Calculated properties

| formula | symmetry | system | experimental value | method | result |
|---|---|---|---|---|---|
| Sr2Ru2CP2 | C2/m, monoclinic | fixed Sr2Fe2CP2 cell | - | r2SCAN meta-GGA | density of states within about 0.2 eV of the Fermi level 0.448 states/eV per atom |
| Ti5PdZn2 | I4/mmm, tetragonal | - | - | r2SCAN meta-GGA | colour CIELAB (L*) 76; colour CIELAB (a*) 5; colour CIELAB (b*) -1; colour CIELAB (C*) 5 |
| ZnPb2S3 | Immm, orthorhombic | - | - | DFT (PBEsol) | formation energy -0.50 eV per atom |
| W2NiIr | Pmm2, orthorhombic | - | - | r2SCAN meta-GGA | states at Fermi level with spin-orbit coupling 0.62 per eV per atom; cohesive energy with spin-orbit coupling 6.63 eV/atom |
| ZnTiO3 | Cmc21, orthorhombic | uniaxial [010] strain of -1.5% | unstrained ZnTiO3 (R-3): band gap = 3.06 eV | optB86b-vdW | computed band gap 2.42 eV |
| WO3 | P212121, orthorhombic | - | - | r2SCAN meta-GGA | field gradient Vzz (W) 17.6 ×10²¹ V/m²; field gradient's asymmetry (W) 0.33 |
| hexagonal ZnIn2S4(0001) | P-3m1, trigonal | - | - | r2SCAN+rVV10 | surface ionization energy 4.95 eV |
| MnFeAl12 | Amm2, orthorhombic | - | - | r2SCAN meta-GGA | volume 14.9 Å³ per atom |
| K2AgAs | Cmcm, orthorhombic | - | - | r2SCAN + spin-orbit coupling | undoped conductivity over relaxation time (900 K) 0.0013 ×10¹⁸ per Ω m s |
| Y2AgCuO4 | P-6m2, hexagonal | - | - | r2SCAN meta-GGA | mean electron effective mass 1.00 electron masses |
| gasparite-(La) (LaAsO4) | - | - | - | r2SCAN meta-GGA | vibrational free energy (50 K) 69 meV/atom; vibrational free energy (100 K) 67 meV/atom; vibrational free energy (200 K) 56 meV/atom; vibrational free energy (298 K) 37 meV/atom; vibrational free energy (600 K) -54 meV/atom; vibrational free energy (1000 K) -231 meV/atom |
| MgAl2GeN4 | I-42m | at 300 K | - | r2SCAN meta-GGA | lattice thermal conductivity (a) 94 W/(m K); lattice thermal conductivity (b) 94 W/(m K); lattice thermal conductivity (c) 90 W/(m K) |